Simulation summary

| Compound | Symmetry | Method | Result |
|---|---|---|---|
| Cs3Pm2AcTe6 | C2/m | r2SCAN+rVV10 | shortest Pm–Te distance 3.19 Å; shortest Ac–Te distance 3.31 Å; shortest Cs–Te distance 3.74 Å |
| N14 P8 Sr1 | Cmcm, orthorhombic | r²SCAN | shortest P–N distance 1.55 Å; shortest Sr–N distance 2.69 Å |
| Ce3 O6 V1 | R-3, rhombohedral | r2SCAN+U | shortest V–O distance 2.10 Å; shortest Ce–O distance 2.32 Å |
| P2 Se6 Ta1 | R3, rhombohedral | r2SCAN+rVV10 | minimum P–P interatomic distance 2.20 Å; shortest P–Se distance 2.21 Å; shortest Ta–Se distance 2.55 Å |
| Zr3NbZn2 | P4/mmm | r²SCAN | shortest Zr–Zn distance 2.91 Å; shortest Zr–Nb distance 2.93 Å |
| spinel HgCr2Se4 | - | r²SCAN | shortest Cr–Se distance 2.55 Å; shortest Hg–Se distance 2.63 Å |
| Ga3 Pt12 Si1 | P4/mmm, tetragonal | r²SCAN | minimum Pt–Pt interatomic distance 2.72 Å; shortest Pt–Si distance 2.72 Å; shortest Pt–Ga distance 2.73 Å |
| Ir2HfSi | Cmcm | r²SCAN | shortest Ir–Si distance 2.43 Å; shortest Hf–Si distance 2.72 Å |
| Ag2BiO3 | Pnna | r²SCAN | shortest Ag–O distance 2.12 Å; shortest Bi–O distance 2.19 Å |
| Mo1 Ru5 Sc4 | P4/mmm, tetragonal | r²SCAN | shortest Mo–Ru distance 2.67 Å; shortest Sc–Ru distance 2.70 Å |
| Ag3 La1 Sr2 | Cmmm, orthorhombic | r²SCAN | shortest La–Ag distance 3.19 Å; shortest Sr–Ag distance 3.31 Å |
| Ca1 In2 O6 Zr1 | R3, rhombohedral | r²SCAN | shortest Zr–O distance 2.08 Å; shortest In–O distance 2.11 Å; shortest Ca–O distance 2.27 Å |
| Al1 Ir4 Mg3 | P4/mmm, tetragonal | r²SCAN | shortest Ir–Al distance 2.59 Å; shortest Mg–Ir distance 2.66 Å |
| C5H7N3O4 | P-1, triclinic | r2SCAN+rVV10 | shortest H–O distance 1.02 Å; shortest H–N distance 1.04 Å; shortest C–H distance 1.08 Å; shortest C–O distance 1.23 Å; shortest O–N distance 1.23 Å; shortest C–N distance 1.32 Å |
| Ga1 I5 Y4 | C2/m, monoclinic | r2SCAN+rVV10 | shortest Y–Ga distance 2.74 Å; shortest Y–I distance 3.09 Å |
| WPd2Pt3 | P2/m | r²SCAN | shortest W–Pt distance 2.72 Å; minimum Pt–Pt interatomic distance 2.73 Å; shortest W–Pd distance 2.73 Å |